{"formula": "ScAlO3", "sg": "R3c", "xc": "hybrid DFT (HSE06)", "computed minimum direct energy gap [eV]": 6.80}